orthorhombic In3GaTe2S2 (F222) (pressurized to 6 GPa) was studied in DFT-r2SCAN, where its mean distance to the nearest neighbour equals 2.737 Å.
Within PBEsol+DMFT at 600 K with U = 7 eV and a fixed double counting, Ni4Pd11In (I4/mmm) (u: 7.0, double counting: fixed, kelvin: 600) is found to have a magnetic ions' share of the states at the poorer edge of the gap by DMFT, taken as 0 if there is no gap or a wide band sets it of 0.00 %.
NiRhIr2 (Pmm2) was studied in DFT-r2SCAN, where its field gradient Vzz (Ni) equals -2.60 ×10²¹ V/m², its field gradient's asymmetry (Ni) equals 0.64, its quadrupole coupling size (Ni) equals 10.2 MHz, its highest NQR line (Ni) equals 5.42 MHz and its field gradient Vzz (Rh) equals -1.04 ×10²¹ V/m².
Valence-band holes in monoclinic ScTaO4 (C2/c) was studied in r2SCAN + spin-orbit coupling, where its Seebeck coefficient at 600 K (doping 1e+18 per cm³) equals 769 μV/K, its Seebeck coefficient at 600 K (doping 1e+19 per cm³) equals 571 μV/K, its Seebeck coefficient at 600 K (doping 1e+20 per cm³) equals 373 μV/K and its Seebeck coefficient at 600 K (doping 1e+21 per cm³) equals 181 μV/K.
Within DFT-HSE06, a neutral interstitial oxygen atom (O(i)) in cubic YPd3Se4 (Pm-3n) (32-site supercell) (remark: doubtful: the moment doesn't fit the electron count, so bands are partly filled on this k-mesh) is found to have a theoretical gap between filled and empty levels of 0.000 eV, a net spin moment of the cell of 1.25 μB and a largest spin moment on one atom of 0.766 μB.
cubic Na2WO4 (Fd-3m) was studied in DFT-r2SCAN, where its energy of formation equals -2.4 eV per atom. As measured, Na2WO4 (Fd-3m) has a formation enthalpy of -1547 kJ/mol.
tetragonal TiPtCu (I4mm) was studied in DFT-r2SCAN, where its wavelength (dip in reflectance) equals 570 nm and its reflectance (dip in reflectance) equals 43 %.
monoclinic MgHgS2 (Cm) was studied in r2SCAN + spin-orbit coupling, where its valence spin splitting equals 23 meV, its conduction spin splitting equals 0.00 meV and its conduction spin splitting coefficient α equals 0.14 eV Å.